tetragonal Cu2WTi3 in #123
functional: OFR2
unit cell volume: 88.19 Å³
number of atoms in the cell: 6

cubic CdAg2Lu in #225
functional: r²SCAN
unit cell volume: 320.5 Å³
number of atoms in the cell: 16

tetragonal Al4Ni in #139
functional: PET-OMat-S (machine-learned potential)
unit cell volume: 146.3 Å³
number of formula units Z: 2
volume per atom: 14.63 Å³

tetragonal TcLaNa13KSi4O20 in #82
functional: r²SCAN
unit cell volume (Z = 2): 1066 Å³